| compound | space group | functional | remark | result |
|---|---|---|---|---|
| WGe2 | Pnma | HSE06 with spin–orbit coupling | - | a-axis electrical conductivity per relaxation time σ/τ of the undoped material at room temperature 24 ×10¹⁸ per Ω m s; a-axis electrical conductivity per relaxation time σ/τ of the undoped material at 600 K 28 ×10¹⁸ per Ω m s; a-axis electrical conductivity per relaxation time σ/τ of the undoped material at 900 K 33 ×10¹⁸ per Ω m s; σ_bb/τ at zero doping and T = 300 K 38 ×10¹⁸ per Ω m s; σ_bb/τ at zero doping and T = 600 K 40 ×10¹⁸ per Ω m s; σ_bb/τ at zero doping and T = 900 K 43 ×10¹⁸ per Ω m s |
| 2H-GaAs | - | HSE06 with spin–orbit coupling | - | electrical conductivity per relaxation time σ/τ of the undoped material at 600 K 1.6e-05 ×10¹⁸ per Ω m s; electrical conductivity per relaxation time σ/τ of the undoped material at 900 K 0.0019 ×10¹⁸ per Ω m s |
| Lu3BiO3 | C2/m | HSE06 with spin–orbit coupling | - | smallest principal value of intrinsic σ/τ at room temperature 5.2e-05 ×10¹⁸ per Ω m s; smallest principal value of intrinsic σ/τ at 600 K 0.012 ×10¹⁸ per Ω m s; smallest principal value of intrinsic σ/τ at 900 K 0.076 ×10¹⁸ per Ω m s |
| monoclinic Cu2CdGeTe3S | #8 | r²SCAN with spin–orbit coupling | The undoped crystal's own electrons and holes change the coefficient by 10 μV/K or more up to 10¹⁸ per cm³ at 300 K, up to 10¹⁹ at 600 K and up to 10²⁰ at 900 K, and the second set's often at heavier doping and lower temperature too. Those values, of which some even have their sign reversed, hang on the gap, and on giving electrons and holes the same relaxation time. r2SCAN usually makes a gap too narrow. HSE06 gives these bands a gap of 0.66 eV | smallest principal value of intrinsic σ/τ at room temperature 0.040 ×10¹⁸ per Ω m s; smallest principal value of intrinsic σ/τ at 600 K 0.52 ×10¹⁸ per Ω m s; smallest principal value of intrinsic σ/τ at 900 K 1.7 ×10¹⁸ per Ω m s |
| orthorhombic K2AuBi | #63 | r²SCAN with spin–orbit coupling | The undoped crystal's own electrons and holes change the coefficient by 10 μV/K or more up to 10¹⁸ per cm³ at 900 K, and the second set's often at heavier doping and lower temperature too. Those values hang on the gap, and on giving electrons and holes the same relaxation time. r2SCAN usually makes a gap too narrow. HSE06 gives these bands a gap of 1.28 eV | a-axis electrical conductivity per relaxation time σ/τ of the undoped material at 600 K 0.00010 ×10¹⁸ per Ω m s; a-axis electrical conductivity per relaxation time σ/τ of the undoped material at 900 K 0.0057 ×10¹⁸ per Ω m s; σ_bb/τ at zero doping and T = 600 K 0.00018 ×10¹⁸ per Ω m s; σ_bb/τ at zero doping and T = 900 K 0.010 ×10¹⁸ per Ω m s; intrinsic c-axis conductivity per unit relaxation time (σ_c/τ) at T = 600 K 0.00054 ×10¹⁸ per Ω m s; intrinsic c-axis conductivity per unit relaxation time (σ_c/τ) at T = 900 K 0.034 ×10¹⁸ per Ω m s |
| CaYCuS3 | Cmcm | r²SCAN with spin–orbit coupling | - | electrical conductivity per relaxation time σ/τ of the undoped material at 900 K 0.00063 ×10¹⁸ per Ω m s |
| tetragonal CaCuN | #131 | r²SCAN with spin–orbit coupling | The undoped crystal's own electrons and holes change the coefficient by 10 μV/K or more up to 10¹⁹ per cm³ at 600 K and up to 10²⁰ at 900 K, and the second set's often at heavier doping and lower temperature too. Those values, of which some even have their sign reversed, hang on the gap, and on giving electrons and holes the same relaxation time. r2SCAN usually makes a gap too narrow. HSE06 gives these bands a gap of 1.36 eV | a-axis electrical conductivity per relaxation time σ/τ of the undoped material at room temperature 0.00074 ×10¹⁸ per Ω m s; a-axis electrical conductivity per relaxation time σ/τ of the undoped material at 600 K 0.29 ×10¹⁸ per Ω m s; a-axis electrical conductivity per relaxation time σ/τ of the undoped material at 900 K 2.7 ×10¹⁸ per Ω m s; intrinsic c-axis conductivity per unit relaxation time (σ_c/τ) at room temperature 0.00029 ×10¹⁸ per Ω m s; intrinsic c-axis conductivity per unit relaxation time (σ_c/τ) at T = 600 K 0.038 ×10¹⁸ per Ω m s; intrinsic c-axis conductivity per unit relaxation time (σ_c/τ) at T = 900 K 0.27 ×10¹⁸ per Ω m s |
| trigonal BiInWO6 | #163 | r²SCAN with spin–orbit coupling | - | a-axis electrical conductivity per relaxation time σ/τ of the undoped material at 900 K 0.00033 ×10¹⁸ per Ω m s; intrinsic c-axis conductivity per unit relaxation time (σ_c/τ) at T = 900 K 0.00033 ×10¹⁸ per Ω m s |
| 2H-CuGaO2 | #194 | r²SCAN with spin–orbit coupling | The undoped crystal's own electrons and holes change the coefficient by 10 μV/K or more up to 10¹⁸ per cm³ at 900 K, and the second set's often at heavier doping and lower temperature too. Those values hang on the gap, and on giving electrons and holes the same relaxation time. r2SCAN usually makes a gap too narrow. HSE06 gives these bands a gap of 2.44 eV | electrical conductivity per relaxation time σ/τ of the undoped material at 900 K 0.0072 ×10¹⁸ per Ω m s |
| monoclinic BeGeAsP | #9 | HSE06 with spin–orbit coupling | - | electrical conductivity per relaxation time σ/τ of the undoped material at 900 K 0.0017 ×10¹⁸ per Ω m s |
| orthorhombic YPS | #62 | HSE06 with spin–orbit coupling | - | electrical conductivity per relaxation time σ/τ of the undoped material at 600 K 0.0028 ×10¹⁸ per Ω m s; electrical conductivity per relaxation time σ/τ of the undoped material at 900 K 0.084 ×10¹⁸ per Ω m s |
| monoclinic AgAuCl4 | #15 | r²SCAN with spin–orbit coupling | The undoped crystal's own electrons and holes change the coefficient by 10 μV/K or more up to 10¹⁸ per cm³ at 600 K and up to 10¹⁹ at 900 K, and the second set's often at heavier doping and lower temperature too. Those values, of which some even have their sign reversed, hang on the gap, and on giving electrons and holes the same relaxation time. r2SCAN usually makes a gap too narrow. HSE06 gives these bands a gap of 1.83 eV | electrical conductivity per relaxation time σ/τ of the undoped material at 600 K 0.0043 ×10¹⁸ per Ω m s; electrical conductivity per relaxation time σ/τ of the undoped material at 900 K 0.084 ×10¹⁸ per Ω m s |